{"formula": "tetragonal Ba2HfO4 (barium hafnium oxide)", "sg": "I4/mmm", "xc": "PET-OMAD-S (machine-learned potential)", "volume of the conventional unit cell [Å³]": 229.6, "number of atoms in the cell": 14}
{"formula": "tetragonal Ag2HgI4", "xc": "GFN1-xTB (tight binding)", "cell volume V (14 atoms) [Å³]": 520.8}
{"formula": "hexagonal Ca2Mg2CuP3 (calcium magnesium copper phosphide)", "sg": "P63/mmc", "xc": "DFT (r2SCAN)", "cell volume [Å³]": 323.4, "number of formula units Z": 2, "volume per atom [Å³]": 20.21}
{"formula": "LaNi2B2C", "sg": "I4/mmm", "xc": "r2SCAN+rVV10", "cell volume (12 atoms) [Å³]": 138.5}
{"formula": "marcasite FeTe2", "xc": "DFT (r2SCAN)", "volume of the unit cell [Å³]": 126.9, "number of formula units Z": 2}
{"formula": "hexagonal intermetallic ZrNi7", "sg": "P-6m2", "xc": "DFT-PBEsol", "unit-cell volume (Z = 1) [Å³]": 92.17, "volume per atom [Å³]": 11.52}
{"formula": "monoclinic KBeBO3", "sg": "C2/m", "xc": "DFT (r2SCAN)", "conventional cell volume (Z = 4) [Å³]": 288.7}
{"formula": "orthorhombic Bi2Se3 (bismuth selenide)", "sg": "Pnma", "xc": "PET-OMAD-S (machine-learned potential)", "unit cell volume [Å³]": 548.9, "number of atoms in the cell": 20}
{"formula": "rhombohedral TlSnIrBr6 (thallium tin iridium bromide)", "sg": "R3", "xc": "vdW-DF-cx", "unit-cell volume (hexagonal axes, Z = 3) [Å³]": 773.8}
{"formula": "γ-Mg2GeO4", "xc": "WC", "conventional cell volume (56 atoms) [Å³]": 575.8, "volume per atom [Å³]": 10.28}
{"formula": "rhombohedral NbSnC2 (niobium tin carbide)", "sg": "R3m", "xc": "DFT-PBEsol", "cell volume (hexagonal axes) [Å³]": 180.3, "number of atoms in the cell": 12}
{"formula": "sulvanite-type Cu3VTe4", "xc": "r2SCAN+rVV10", "unit cell volume (8 atoms) [Å³]": 200.3}